Q: What does r2SCAN give for a random alloy of GdGa0.75Sc0.25O3 (Pnma)?
A: The enthalpy of mixing is 5.6 meV per atom, the solid-solution interaction parameter W is 0.149 eV per shared site, the net magnetic spin moment μ_spin is 0.00 Bohr magnetons per atom, the ρ_calc is 7.73 g/cc and the unit-cell volume increase over the Vegard value is 0.1 %.

Q: What does r2SCAN give for a random solid solution of Ca(LuₓAl₁₋ₓ)₂O₄ (x = 0.125) (#62)?
A: The enthalpy of mixing is 43.2 meV per atom, the solid-solution interaction parameter W is 1.382 eV per shared site, the ρ_calc is 4.68 g/cc and the unit-cell volume increase over the Vegard value is 0.6 %.

Task: estimate the r2SCAN result for a random alloy of Cu1.917Ag1.083AsS4 (Pmn21).
Answer: enthalpy of mixing 16.7 meV per atom, solid-solution interaction parameter W 0.193 eV per shared site, ρ_calc 4.68 g/cc and unit-cell volume increase over the Vegard value -0.2 %

Q: What does r2SCAN give for a random alloy of CaZn2.5Pt2.5 (P6/mmm)?
A: The enthalpy of mixing is -263.4 meV per atom, the solid-solution interaction parameter W is -1.264 eV per shared site, the ρ_calc is 10.95 g/cc and the unit-cell volume increase over the Vegard value is -0.6 %.

Q: What does r2SCAN give for a random solid solution of (InₓGa₁₋ₓ)₂O₃ (x = 0.375) (#167)?
A: The enthalpy of mixing is 43.0 meV per atom, the solid-solution interaction parameter W is 0.458 eV per shared site, the ρ_calc is 6.81 g/cc and the unit-cell volume increase over the Vegard value is 0.4 %.

Q: What does r2SCAN give for a random solid solution of Sr(InₓY₁₋ₓ)₂O₄ (x = 0.625) (#62)?
A: The enthalpy of mixing is 16.2 meV per atom, the solid-solution interaction parameter W is 0.242 eV per shared site, the ρ_calc is 6.22 g/cc and the unit-cell volume increase over the Vegard value is 0.2 %.

Q: What does r2SCAN give for a random solid solution of Zr₂Se₀.₅S₀.₅ (#58)?
A: The enthalpy of mixing is 8.3 meV per atom, the solid-solution interaction parameter W is 0.099 eV per shared site, the ρ_calc is 6.77 g/cc and the unit-cell volume increase over the Vegard value is 0.1 %.

Task: estimate the r2SCAN result for a random solid solution of InₓY₁₋ₓN (x = 0.633) (#186).
Answer: enthalpy of mixing 58.4 meV per atom, solid-solution interaction parameter W 0.503 eV per shared site, ρ_calc 6.04 g/cc and unit-cell volume increase over the Vegard value 1.0 %

Q: What does r2SCAN give for a random solid solution of Nb₃SiB (#127)?
A: The enthalpy of mixing is 44.4 meV per atom, the solid-solution interaction parameter W is 0.444 eV per shared site, the ρ_calc is 7.37 g/cc and the unit-cell volume increase over the Vegard value is 0.7 %.

Task: estimate the r2SCAN result for a random solid solution of (YₓGd₁₋ₓ)₂O₃ (x = 0.25) (#206).
Answer: enthalpy of mixing 1.5 meV per atom, solid-solution interaction parameter W 0.019 eV per shared site, net magnetic spin moment μ_spin 0.00 Bohr magnetons per atom, ρ_calc 7.02 g/cc and unit-cell volume increase over the Vegard value 0.0 %

Q: What does r2SCAN give for a random solid solution of CdₓMg₁₋ₓSiAs₂ (x = 0.893) (#122)?
A: The enthalpy of mixing is -0.2 meV per atom, the solid-solution interaction parameter W is -0.010 eV per shared site, the ρ_calc is 4.88 g/cc and the unit-cell volume increase over the Vegard value is 0.0 %.

Task: estimate the r2SCAN result for a random solid solution of CuₓAg₁₋ₓGaS₂ (x = 0.75) (#122).
Answer: enthalpy of mixing 10.7 meV per atom, solid-solution interaction parameter W 0.228 eV per shared site, ρ_calc 4.49 g/cc and unit-cell volume increase over the Vegard value -0.1 %